DFT results

Compound, Symmetry, System, Theory, Remark, Result
Ba2Pd4AgGe3, P-4m2, -, r2SCAN, -, CIELAB lightness L* 77; a* coordinate in CIELAB color space 4; color parameter b* 17; chroma in the CIE L*a*b* colour space 17
MnPt6Cu5 intermetallic, "Cmmm, no. 65", -, r2SCAN, -, E_above_hull 14 meV atom⁻¹; E_coh 5.00 eV atom⁻¹; volumetric mass density 15.63 g/cm³; formation energy per atom including spin-orbit coupling -0.255 eV atom⁻¹; cohesive energy per atom with spin-orbit coupling (SOC) 4.72 eV atom⁻¹
"amorphous indium-arsenic-sulfur (15 at.% In, 27 at.% As and 58 at.% S)", -, -, r2SCAN+rVV10, a learned potential made the glass, "vibrational specific heat (harmonic, T = 500 K) 0.430 J/g·K; vibrational specific heat (harmonic, T = 600 K) 0.435 J/g·K"
CaIn2P2 (0001) [P63/mmc] on top of TlInTe2 (110) [I4/mcm], -, -, r2SCAN+rVV10, -, interface separation energy 0.705 J/m2; d_min (film–substrate) 2.92 Å; interface dipole (ID) 0.471 eV
Ba2GeS4, "Pnma, no. 62", iron substituting for germanium (FeGe), HSE06, "The perfect crystal gains by a distortion that a defect or a carrier set off in another calculation, so it is probably unstable at 0 K, and these numbers are for the undistorted form", transition level ε(+/0) measured from the VBM 0.29 eV; transition level ε(+/0) measured down from the CBM 3.08 eV; transition level ε(0/-) measured from the VBM 0.84 eV; transition level ε(0/-) measured down from the CBM 2.52 eV; transition level ε(-/2-) measured from the VBM 2.52 eV; transition level ε(-/2-) measured down from the CBM 0.84 eV
K6Si2O7, "P21/c, no. 14", missing silicon atom (VSi), r2SCAN with HSE06 band edges, -, "zero-phonon line for hole capture in charge state -1 3.01 eV; ΔE_b (classical, nonradiative hole capture, q = -1) 0.03 eV"
Ag2Cu2TiTe4 (silver copper titanium telluride), "I-42m, no. 121", -, PBE0, -, calculated smallest valence-to-conduction band gap at the same k-point 2.473 eV; Voigt–Reuss–Hill shear modulus 17.86 GPa; modulus of elasticity (Hill average) 46.87 GPa; C11 60.21 GPa; C12 28.91 GPa; C13 32.83 GPa
Sn2Te3 (tin telluride), "R-3m, no. 166", -, r2SCAN+rVV10, without LO-TO splitting, highest optical phonon frequency at Γ 173 cm⁻¹
Al17O21N3, "P1, no. 1", "carbon substituting for nitrogen (CN), Wyckoff position 1a (0.48, 0.24, 0.51)", HSE06, -, transition level ε(0/-) measured from the VBM 2.87 eV; transition level ε(0/-) measured down from the CBM 3.00 eV
Ti2CrIr2AuAl2, "P-4m2, no. 115", -, r2SCAN, -, Ti 3d partial density of states at the Fermi level per eV per Ti atom 0.51; Cr 3d partial density of states at the Fermi level per eV per Cr atom 1.23; Ir 5d partial density of states at the Fermi level per eV per Ir atom 0.35; Au 5d partial density of states at the Fermi level per eV per Au atom 0.13; Al 3p partial density of states at the Fermi level per eV per Al atom 0.15
Li2Rh3Si5 (lithium rhodium silicide), "Ibam, no. 72", (1 3 0) facet, r2SCAN, -, specific surface energy 1.34 J/m2
Sr2Co2CP2, C2/m, -, r2SCAN, -, per-atom electron population of the occupied Co(3d) states 7.9; DOS-weighted average of E − E_F over occupied Co 3d states -2.65 eV; per-atom electron population of the occupied C(2p) states 3.4; DOS-weighted average of E − E_F over occupied C 2p states -3.88 eV; per-atom electron population of the occupied P(3p) states 4.2; DOS-weighted average of E − E_F over occupied P 3p states -3.64 eV
Ba3Fe2TeO9, "P63mc, no. 186", calculated at 600 K, r2SCAN+U, -, lattice thermal conductivity along the a axis 1.6 W m-1 K-1; lattice thermal conductivity along the b axis 1.6 W m-1 K-1; phonon thermal conductivity parallel to c 1.5 W m-1 K-1
Ba2Pd6InSi (barium palladium indium silicide), "R-3m, no. 166", -, r2SCAN, -, Bader partial charge averaged over Ba sites 1.34 e; Bader partial charge averaged over Pd sites -0.64 e; Bader partial charge averaged over In sites 0.33 e; Bader partial charge averaged over Si sites 0.83 e
Li2CeCmMo4O16, "P-4, no. 81", -, r2SCAN+U shifted to the HSE06 gap, -, refractive index at 589 nm (E ⊥ c) 2.16; refractive index n_c at 589 nm 2.10
PrHg (100) [Pm-3m] on top of BiCuS2 (001) [Pnma], -, -, r2SCAN+rVV10, -, d_min (film–substrate) 2.78 Å; interface dipole (ID) -1.78 eV
"Zr (0001) [P63/mmc]/NaLuS2 (0001) [R-3m], lattice match 3", -, -, r2SCAN+rVV10 with HSE06 band edges, this method failed a lab check: a barrier's change between two metals on one substrate, n-SBH 2.00 eV; p-SBH 1.25 eV
Cd4Bi6O13, Amm2, -, MS-PBEl, -, calculated smallest valence-to-conduction band gap at the same k-point 1.867 eV
BaCuPuTe4 (barium copper plutonium telluride), "P21/m, no. 11", -, r2SCAN+rVV10, -, Ba 5d partial density of states at the Fermi level per eV per Ba atom 0.051; Cu 3d partial density of states at the Fermi level per eV per Cu atom 0.21; Pu 6d partial density of states at the Fermi level per eV per Pu atom 0.073; Pu 5f partial density of states at the Fermi level per eV per Pu atom 1.24; Te 5s partial density of states at the Fermi level per eV per Te atom 0.008; Te 5p partial density of states at the Fermi level per eV per Te atom 0.29
Pt3Ge2, Cmcm, -, r2SCAN, -, electronic DOS at the Fermi energy 0.36 per eV per atom
Ba2ZnGe2O7, "P-421m, no. 113", lithium substituting for zinc (LiZn), DD-RSH-CAM, -, transition level ε(+/0) measured from the VBM 2.15 eV; transition level ε(+/0) measured down from the CBM 5.09 eV; transition level ε(0/-) measured from the VBM 2.50 eV; transition level ε(0/-) measured down from the CBM 4.74 eV
Hg2Mg2S3Se, "Pmm2, no. 25", at the lattice parameters of Cd2Mg2S3Se, HSE06, -, calculated band-gap energy 1.77 eV
Cs2KMoF6 (cesium potassium molybdenum fluoride), "Fm-3m, no. 225", "(1 0 0) facet, terminated by a half-occupied layer of Cs, with F beneath, from the bulk band edges", HSE06, -, VBM depth below vacuum 3.60 eV
3R-AgScO2, -, nitrogen substituting for oxygen (NO), r2SCAN with HSE06 band edges, -, free-to-bound emission linewidth at room temperature (electron capture in charge state 0) 0.53 eV